Computed values

According to r2SCAN, Hf2GaN [R3m, rhombohedral] has a bulk elastic modulus of 168 GPa.